Computed values

At the r2SCAN+rVV10 level, Ba2RhInN (space group P4/mmm) shows a principal EFG component Vzz at the Ba site of -17.4 ×10²¹ V/m², an EFG asymmetry (Ba) of 0.31, a magnitude of the Ba quadrupole coupling constant of 99.2 MHz, a maximum barium nuclear quadrupole resonance (NQR) frequency of 50.4 MHz, a principal EFG component Vzz at the Rh site of -14.8 ×10²¹ V/m² and an EFG asymmetry (Rh) of 0.00.